Computed values

r²SCAN predicts that lithium lutetium fluoride (Pnma, #62) has a magnetic moment of 0.00 μB per formula unit.
r²SCAN predicts that ZrMnSb (F-43m, #216) has a magnetic moment of 1.99 μB per formula unit.
r²SCAN gives Mg2Al2O5 (P-3m1, #164) a magnetic moment of 0.00 μB per formula unit.
vdW-DF3-opt2 gives VAu2 (Cmcm, #63) (remark: in its own antiferromagnetic order) a magnetic moment of 0.00 μB per formula unit.
r²SCAN gives NdMo2Fe10 (Immm, #71) (remark: 4f moments left out) a magnetic moment of 23.34 μB per formula unit.
rVV10 gives HfMoN2F2 (P-4m2, #115) (remark: another spin order may be lower) a magnetic moment of 2.00 μB per formula unit.
r²SCAN predicts that La2YCo9 (R-3m, #166) has a magnetic moment of 11.99 μB per formula unit.
r²SCAN+U gives CsCoF4 (I4/mcm) a magnetic moment of 0.00 μB per formula unit.
r²SCAN+rVV10 gives silver bismuthate (R-3, #148) a magnetic moment of 0.00 μB per formula unit.
r²SCANh gives Cd2Zn2TeSe3 (C2) a magnetic moment of 0.00 μB per formula unit.
r²SCAN+rVV10 predicts that NiV9O15 (P-1, #2) (remark: the magnetic order is undecided) has a magnetic moment of 15.0 μB per formula unit.
TASK gives SmHO2 (P2_1/m, #11) (remark: other calculations of this phase find no net moment) a magnetic moment of 5.0 μB per formula unit.
r²SCAN predicts that Co3Ni6Pd2H5 (P-3m1, #164) (remark: the magnetic order is undecided) has a magnetic moment of 7.53 μB per formula unit.
GGA-PBE predicts that Lu3Mn2Si3 (Cmcm, #63) has a magnetic moment of 0.00 μB per formula unit.
r²SCAN+rVV10 predicts that Ba2SbI (R-3m, #166) has a magnetic moment of 0.00 μB per formula unit.
DFT-LDA predicts that Cu3Au-type PtNi3 has a magnetic moment of 1.94 μB per formula unit.
GGA-PBEsol gives VFe2Ni3 (P4/mmm, #123) (remark: another spin order may be lower) a magnetic moment of 6.26 μB per formula unit.
vdW-DF-cx predicts that magnesium chloride (Pnma, #62) has a magnetic moment of 0.00 μB per formula unit.
r²SCAN predicts that Mn2Pd3S6 (P-3m1) has a magnetic moment of 0.00 μB per formula unit.
r²SCAN gives MoFe2Rh (I4/mmm, #139) (remark: doubtful; another spin order may be lower) a magnetic moment of 4.07 μB per formula unit.
r²SCAN gives BP (P63/mmc) a magnetic moment of 0.00 μB per formula unit.
r²SCAN+rVV10 gives KCdSb (P4/nmm, #129) a magnetic moment of 0.00 μB per formula unit.
HSE predicts that lithium metaphosphate (C2/c, #15) has a magnetic moment of 0.00 μB per formula unit.
r²SCAN predicts that La2MnNi2 (Immm, #71) has a magnetic moment of 0.00 μB per formula unit.
r²SCAN predicts that LaYCu2Se4 (P3m1, #156) has a magnetic moment of 0.00 μB per formula unit.
r²SCAN predicts that Au3Sn (Pm-3m, #221) has a magnetic moment of 0.00 μB per formula unit.
r²SCAN gives Ti3WC4 (Pm-3m) a magnetic moment of 0.00 μB per formula unit.
r²SCAN+U predicts that Sr7CaCo4Fe4O24 (R3m, #160) has a magnetic moment of 28.01 μB per formula unit.
r²SCAN predicts that CrIr5 (P-62m, #189) has a magnetic moment of 0.00 μB per formula unit.
r²SCAN predicts that ZnBN (P-3m1, #164) has a magnetic moment of 0.00 μB per formula unit.
LDA+SOC predicts that Fe2Sn (P-3m1, #164) (remark: another spin order may be lower) has a magnetic moment of 4.53 μB per formula unit.
r²SCAN gives MgCdO2 (P3m1) a magnetic moment of 0.00 μB per formula unit.